First-principles data

When nickel monosilicide (P4/mmm, No. 123) is calculated with GGA-PBE, the volume of the conventional unit cell (Z = 1) is 22.79 Å³.
When Sc2ZrAu6 (C2/m, No. 12) is calculated with r²SCAN, the cell volume (18 atoms) is 336.4 Å³ and the volume per atom is 18.69 Å³.
We ran r²SCAN on Ba2RhO5 (Pnma, No. 62) and found that its unit cell volume (Z = 4) is 477.8 Å³.
We ran r2SCAN+rVV10 on Co2NS4 (Pca2_1, No. 29) and found that its cell volume (Z = 8) is 805.8 Å³ and its volume per atom is 14.39 Å³.
We ran r²SCAN on B1 yttrium antimonide and found that its unit cell volume is 239.7 Å³ and its number of atoms in the cell is 8.
We ran SCAN on Ti3Ru4Ir (R-3m) and found that its volume of the conventional unit cell (hexagonal axes, 24 atoms) is 337.1 Å³ and its volume per atom is 14.05 Å³.
When C3Si7 (I-4m2) is calculated with HSE, the unit-cell volume (20 atoms) is 291.0 Å³.
When Hf2Al (P63/mmc) is calculated with SCAN+rVV10, the volume of the unit cell is 115.0 Å³ and the number of formula units Z is 2.